Simulation summary

With WC, we obtain for Ca2ZnO3 (space group P-3m1, No. 164) a calculated lowest direct bandgap of 3.261 eV. Calculations on Li2InAlS2Se2 (space group C2) with HSE06 yield a calculated energy band gap of 3.56 eV. With r2SCAN+rVV10, we obtain for Tl(0001) on PtCoO2(01−12) (delafossite structure) an interfacial work of separation of 1.25 J/m2, a Wad (capped at 2γ_metal) of 0.94 J/m2, a wetting angle of 0 deg and an interface spacing of 2.02 Å. With r2SCAN + SOC, we obtain for electrons in delafossite AgAlO2 (space group R-3m) a (PF/τ)_max (300 K) of 4.2 ×10¹⁰ W/(m K² s), a (PF/τ)_max (600 K) of 12 ×10¹⁰ W/(m K² s) and a (PF/τ)_max (900 K) of 22 ×10¹⁰ W/(m K² s). Calculations on a S-site vacancy (VS) in Sc2O2S (space group P63/mmc, No. 194) with r2SCAN with HSE06 band edges (remark: further charges may be stable) yield a transition level ε(2+/+) measured from the VBM of 1.67 eV, a transition level ε(2+/+) measured down from the CBM of 1.52 eV, a transition level ε(+/0) measured from the VBM of 2.25 eV and a transition level ε(+/0) measured down from the CBM of 0.93 eV. Calculations on pretulite (ScPO4) (temperature: 600 K) with r²SCAN yield a phononic part of the thermal conductivity of 8.3 W/m·K, an isotope-pure lattice thermal conductivity (LTC) of 8.3 W/m·K, a polycrystalline lattice thermal conductivity (100 nm grain size) of 6.9 W/m·K, a phonon thermal diffusivity Dph of 2.4 mm²/s, an isochoric volumetric heat capacity of 3.40 MJ/(m³ K) and an anharmonic linewidth/frequency (heat-capacity-weighted, %) of 2.4. With r2SCAN+rVV10, we obtain for Mg2SnSiAs4 (space group I-4) an average phonon frequency of the Mg atoms of 244 1/cm, an average phonon frequency of the Sn atoms of 136 1/cm, an average phonon frequency of the Si atoms of 336 1/cm and an average phonon frequency of the As atoms of 164 1/cm. With HSE06, we obtain for Li2CoCrO4 (space group C2/m, No. 12) a maximum local spin moment of 2.818 Bohr magnetons. With r²SCAN, we obtain for PaFe2 (space group P63/mmc, No. 194) a net magnetization of 1.19 μ_B/atom. With r²SCAN, we obtain for LaPtSi2 (space group Cmcm, No. 63) a calculated density of 8.23 g/cc, an energy relative to the most stable decomposition products of -23 meV/atom, an E_coh per atom of 5.84 eV/atom and a density of states at the Fermi energy of 0.33 per eV per atom. With r²SCAN, we obtain for Sr2GaTaO6 (space group C2/m) (at 300 K) a frequency ω at which the normalized cumulative κL reaches 50% of 111 1/cm and a frequency ω at which the normalized cumulative κL reaches 90% of 342 1/cm. With r2SCAN+rVV10, we obtain for amorphous Si0.65Ge0.35O2 (remark: a learned potential made the glass) a high-frequency dielectric constant of 2.31 and a static dielectric constant (electronic + ionic) of 4.41. Calculations on Zr2SnC MAX phase (space group P63/mmc, No. 194) with r²SCAN yield a bulk modulus B0 of 137 GPa. With r2SCAN+rVV10 shifted to the HSE06 gap, we obtain for BaAgInTe3 (space group P21/m, No. 11) a calculated offset of the absorption onset above the band gap of 0.25 eV, a lowest photon energy with direct absorption coefficient α_dir ≥ 10 μm⁻¹ of 2.24 eV, a linear absorption coefficient (direct transitions, 589 nm) of 5.7 per μm and an ideal solar cell efficiency for a 0.5 μm thick absorber with direct absorption only of 25.5 %. With r2SCAN with HSE06 band edges, we obtain for a Cl atom occupying an O lattice site (ClO) in monoclinic BaSi2O5 (at (0.23, 0.01, 0.91), Wyckoff 8f, defect E_form minimized over allowed chemical potentials) a defect formation energy ΔHD,q (q = +1, EF = EV) of -2.21 eV, a defect formation energy ΔHD,q (q = 0, EF = EV) of 2.96 eV and a defect formation energy ΔHD,q (q = -1, EF = EV) of 7.41 eV. With r2SCAN+rVV10 with HSE06 band edges, we obtain for X1-La2SiO5(10-1) grown on tetragonal BaO2(001) a valence band offset (La2SiO5 relative to BaO2) of -0.84 eV and a conduction band offset (La2SiO5 relative to BaO2) of 1.55 eV. Calculations on Au7InGe2 (space group I4/mmm) with r²SCAN yield a CIELAB lightness of 86, a CIELAB red-green coordinate a* of 3, a b* (CIELAB color) of 7 and a chroma C* of 7. With r2SCAN shifted to the HSE06 gap, we obtain for LiMg4Fe2H13 (space group P63/mmc, No. 194) a lowest photon energy with direct absorption coefficient α_dir ≥ 1 μm⁻¹ of 4.67 eV, a calculated offset of the absorption onset above the band gap of 0.40 eV, a lowest photon energy with direct absorption coefficient α_dir ≥ 10 μm⁻¹ of 6.49 eV, a linear absorption coefficient (direct transitions, 589 nm) of 0.00 per μm and an ideal solar cell efficiency for a 0.5 μm thick absorber with direct absorption only of 0.0 %. With r²SCAN, we obtain for ScCo6Ge6 (space group P-62m, No. 189) a Ge 4p PDOS per atom integrated over occupied states of 2.9 and an occupied Ge 4p band centre relative to EF of -4.31 eV. With r²SCAN, we obtain for Cd6LaSc (space group P4/mmm, No. 123) ((001) biaxial strain, ε = +0.8%) a lattice parameter along the a axis of 5.064 Å, a cell parameter along the c axis of 7.199 Å, a calculated density of 7.721 g/cc, a ⟨dNN⟩ of 3.063 Å, a minimum distance from La to its nearest neighbors of 3.201 Å and a longest center-to-vertex distance in the La coordination polyhedron of 3.600 Å. With LDA, we obtain for URh2Ge2 (space group I4/mmm, No. 139) a V/N of 16.5 Å3/atom. With r²SCAN, we obtain for YWN3 (space group Ama2, No. 40) (temperature: 300 K) a frequency ω at which the normalized cumulative κL reaches 50% of 58 1/cm and a frequency ω at which the normalized cumulative κL reaches 90% of 173 1/cm. With vdW-DF-C09, we obtain for V2Sb (space group I4/mmm, No. 139) an average DOS within approximately ±0.2 eV of the Fermi level of 0.942 states/eV per atom and a mean Fermi velocity ⟨vF⟩ of 3.141 10⁵ m/s. Calculations on Ag2CuGeS4 (space group I-4, No. 82) with r²SCAN yield a stiffness coefficient c11 of 85.7 GPa, a stiffness coefficient c12 of 68.4 GPa, a stiffness coefficient c13 of 60.9 GPa, a stiffness coefficient c33 of 79.4 GPa, a stiffness coefficient c44 of 24.2 GPa and a stiffness coefficient c66 of 30.3 GPa.